Calculated properties

We ran r2SCAN+rVV10 on amorphous Ti60Nb26Hf14 oxide (remark: a learned potential made the glass) and found that its electronic dielectric constant εel is 5.23 and its static dielectric constant is 27.5. When non-crystalline (Al₂O₃)₀.₈(Y₂O₃)₀.₂ is calculated with r2SCAN+rVV10 (remark: a learned potential made the glass), the electronic dielectric constant εel is 3.03 and the static dielectric constant is 10.1. When amorphous Si40Se60 is calculated with r2SCAN+rVV10 (remark: a learned potential made the glass), the electronic dielectric constant εel is 5.10 and the static dielectric constant is 6.77. When non-crystalline Sn₆Se₉₄ is calculated with r2SCAN+rVV10 (remark: a learned potential made the glass), the electronic dielectric constant εel is 7.55 and the static dielectric constant is 9.55. We ran r2SCAN+rVV10 on non-crystalline 52.6SiO₂·42.1MgO·5.3Li₂O (remark: a learned potential made the glass) and found that its electronic dielectric constant εel is 2.46 and its static dielectric constant is 7.24. When non-crystalline Ge₃₂.₅As₁₀Se₅₇.₅ is calculated with r2SCAN+rVV10 (remark: a learned potential made the glass), the electronic dielectric constant εel is 7.67 and the static dielectric constant is 12.3. When non-crystalline 26.6In₂O₃·50.6SnO₂·22.8WO₃ is calculated with r2SCAN+rVV10 (remark: a learned potential made the glass), the electronic dielectric constant εel is 4.25 and the static dielectric constant is 14.8. When amorphous Si oxynitride with 27% N is calculated with r2SCAN+rVV10 (remark: a learned potential made the glass), the electronic dielectric constant εel is 2.62 and the static dielectric constant is 5.04. When non-crystalline 83.7SiO₂·16.3La₂O₃ is calculated with r2SCAN+rVV10 (remark: a learned potential made the glass), the electronic dielectric constant εel is 2.76 and the static dielectric constant is 8.97. We ran r2SCAN+rVV10 on non-crystalline 59.7SiO₂·29.8CaO·10.5La₂O₃ (remark: a learned potential made the glass) and found that its electronic dielectric constant εel is 2.90 and its static dielectric constant is 10.1. When amorphous Al48Zr31La21 oxynitride with 13% N is calculated with r2SCAN+rVV10 (remark: a learned potential made the glass), the electronic dielectric constant εel is 4.06 and the static dielectric constant is 18.6. When non-crystalline (SiO₂)₀.₈₆₄(P₂O₅)₀.₁₃₆ is calculated with r2SCAN+rVV10 (remark: a learned potential made the glass), the electronic dielectric constant εel is 2.22 and the static dielectric constant is 4.36. When non-crystalline 27.6La₂O₃·50.7HfO₂·21.6Al₂O₃ is calculated with r2SCAN+rVV10 (remark: a learned potential made the glass), the electronic dielectric constant εel is 3.88 and the static dielectric constant is 18.9. We ran r2SCAN+rVV10 on non-crystalline 12.2Y₂O₃-22Al₂O₃-65.8SiO₂ (mol%) (remark: a learned potential made the glass) and found that its electronic dielectric constant εel is 2.65 and its static dielectric constant is 7.44.